{"formula": "CrB-type HfAl", "sg": "Cmcm, #63", "xc": "PET-OMAD-S (machine-learned potential)", "lowest optical phonon at the zone centre (negative if imaginary) [cm⁻¹]": 103.8, "mean linear thermal expansion coefficient at 300 K [10⁻⁶/K]": 10.73, "mean Grüneisen parameter at 300 K": 1.763, "heat capacity at constant pressure at 300 K [J/(mol K)]": 46.46, "entropy at 298.15 K [J/(mol K)]": 62.20}
{"formula": "Ga2AlPAs2", "sg": "Imm2", "xc": "PBEsol", "lowest optical phonon at the zone centre (negative if imaginary) [cm⁻¹]": 70.57, "mean linear thermal expansion coefficient at 300 K [10⁻⁶/K]": 4.428, "mean Grüneisen parameter at 300 K": 0.587, "heat capacity at constant pressure at 300 K [J/(mol K)]": 134.76, "entropy at 298.15 K [J/(mol K)]": 176.28}
{"formula": "AgPt", "sg": "P4/nmm, #129", "xc": "PET-OMAD-S (machine-learned potential)", "lowest optical phonon at the zone centre (negative if imaginary) [cm⁻¹]": 75.54, "mean linear thermal expansion coefficient at 300 K [10⁻⁶/K]": 12.20, "mean Grüneisen parameter at 300 K": 2.408, "heat capacity at constant pressure at 300 K [J/(mol K)]": 49.64, "entropy at 298.15 K [J/(mol K)]": 80.52}
{"formula": "α-CaF₂", "case": "optimized from an Immm cell", "xc": "r2SCAN", "lowest optical phonon at the zone centre (negative if imaginary) [cm⁻¹]": 272.7, "mean linear thermal expansion coefficient at 300 K [10⁻⁶/K]": 16.42, "mean Grüneisen parameter at 300 K": 1.683, "heat capacity at constant pressure at 300 K [J/(mol K)]": 66.63, "entropy at 298.15 K [J/(mol K)]": 66.51, "expt.": "linear thermal expansion coefficient = 19 10⁻⁶/K (fluorite, 273 to 373 K), Grüneisen parameter = 1.83, heat capacity = 66.9 J/(mol K) (fluorite, 298 K), standard entropy = 68.5 J/(mol K) (298 K)"}
{"formula": "CaGe", "sg": "Cmcm, #63", "xc": "PET-OMAD-S (machine-learned potential)", "lowest optical phonon at the zone centre (negative if imaginary) [cm⁻¹]": 88.78, "mean linear thermal expansion coefficient at 300 K [10⁻⁶/K]": 17.66, "mean Grüneisen parameter at 300 K": 1.526, "heat capacity at constant pressure at 300 K [J/(mol K)]": 48.78, "entropy at 298.15 K [J/(mol K)]": 70.46}
{"formula": "LaRu₂As₂", "sg": "I4/mmm, #139", "xc": "PET-OMAD-S (machine-learned potential)", "lowest optical phonon at the zone centre (negative if imaginary) [cm⁻¹]": 88.82, "mean linear thermal expansion coefficient at 300 K [10⁻⁶/K]": 17.11, "mean Grüneisen parameter at 300 K": 2.690, "heat capacity at constant pressure at 300 K [J/(mol K)]": 122.35, "entropy at 298.15 K [J/(mol K)]": 177.20}
{"formula": "RuIrGa2", "sg": "Fm-3m", "xc": "PBEsol", "lowest optical phonon at the zone centre (negative if imaginary) [cm⁻¹]": 142.4, "mean linear thermal expansion coefficient at 300 K [10⁻⁶/K]": 9.389, "mean Grüneisen parameter at 300 K": 2.316, "heat capacity at constant pressure at 300 K [J/(mol K)]": 97.00, "entropy at 298.15 K [J/(mol K)]": 132.20}
{"formula": "Zr₄BN₃", "sg": "Pm3̄m, #221", "xc": "r2SCAN", "lowest optical phonon at the zone centre (negative if imaginary) [cm⁻¹]": 203.5, "mean linear thermal expansion coefficient at 300 K [10⁻⁶/K]": 6.540, "mean Grüneisen parameter at 300 K": 1.786, "heat capacity at constant pressure at 300 K [J/(mol K)]": 158.88, "entropy at 298.15 K [J/(mol K)]": 146.80}
{"formula": "AgCuAl₂S₄", "sg": "I4̄2m, #121", "xc": "r2SCAN", "lowest optical phonon at the zone centre (negative if imaginary) [cm⁻¹]": 70.28, "mean linear thermal expansion coefficient at 300 K [10⁻⁶/K]": 6.575, "mean Grüneisen parameter at 300 K": 0.864, "heat capacity at constant pressure at 300 K [J/(mol K)]": 175.36, "entropy at 298.15 K [J/(mol K)]": 230.48}
{"formula": "BaSr₃S₄", "sg": "P4/mmm, #123", "xc": "PET-OMAD-S (machine-learned potential)", "lowest optical phonon at the zone centre (negative if imaginary) [cm⁻¹]": 50.56, "mean linear thermal expansion coefficient at 300 K [10⁻⁶/K]": 15.23, "thermal expansion coefficient across the c axis at 300 K [10⁻⁶/K]": 15.11, "thermal expansion coefficient along the c axis at 300 K [10⁻⁶/K]": 15.49, "mean Grüneisen parameter at 300 K": 1.582, "heat capacity at constant pressure at 300 K [J/(mol K)]": 194.56}
{"formula": "Mg₅SSe₄", "sg": "Immm, #71", "xc": "r2SCAN", "lowest optical phonon at the zone centre (negative if imaginary) [cm⁻¹]": 97.01, "mean linear thermal expansion coefficient at 300 K [10⁻⁶/K]": 16.76, "mean Grüneisen parameter at 300 K": 1.788, "heat capacity at constant pressure at 300 K [J/(mol K)]": 239.5, "entropy at 298.15 K [J/(mol K)]": 315.2}
{"formula": "BeGeSb2", "sg": "I-42d", "xc": "PBEsol", "lowest optical phonon at the zone centre (negative if imaginary) [cm⁻¹]": 65.41, "mean linear thermal expansion coefficient at 300 K [10⁻⁶/K]": 5.734, "mean Grüneisen parameter at 300 K": 0.681, "heat capacity at constant pressure at 300 K [J/(mol K)]": 88.28, "entropy at 298.15 K [J/(mol K)]": 128.20}
{"formula": "WAlO4", "sg": "C2/m", "xc": "PET-OMAD-S (machine-learned potential)", "lowest optical phonon at the zone centre (negative if imaginary) [cm⁻¹]": 163.3, "mean linear thermal expansion coefficient at 300 K [10⁻⁶/K]": 4.120, "mean Grüneisen parameter at 300 K": 1.042, "heat capacity at constant pressure at 300 K [J/(mol K)]": 104.76, "entropy at 298.15 K [J/(mol K)]": 83.88}
{"formula": "Cd₄SSe₂Te", "sg": "P4̄m2, #115", "xc": "r2SCAN", "lowest optical phonon at the zone centre (negative if imaginary) [cm⁻¹]": 32.65, "mean linear thermal expansion coefficient at 300 K [10⁻⁶/K]": 5.072, "mean Grüneisen parameter at 300 K": 0.572, "heat capacity at constant pressure at 300 K [J/(mol K)]": 192.16, "entropy at 298.15 K [J/(mol K)]": 340.48}
{"formula": "Al₃P₂Sb", "sg": "Imm2, #44", "xc": "PET-OMAD-S (machine-learned potential)", "lowest optical phonon at the zone centre (negative if imaginary) [cm⁻¹]": 85.70, "mean linear thermal expansion coefficient at 300 K [10⁻⁶/K]": 3.505, "mean Grüneisen parameter at 300 K": 0.473, "heat capacity at constant pressure at 300 K [J/(mol K)]": 129.12, "entropy at 298.15 K [J/(mol K)]": 153.18}
{"formula": "InAl₃As₄", "sg": "Pm, #6", "xc": "PBEsol", "lowest optical phonon at the zone centre (negative if imaginary) [cm⁻¹]": 44.45, "mean linear thermal expansion coefficient at 300 K [10⁻⁶/K]": 4.292, "mean Grüneisen parameter at 300 K": 0.561, "heat capacity at constant pressure at 300 K [J/(mol K)]": 180.88, "entropy at 298.15 K [J/(mol K)]": 243.04}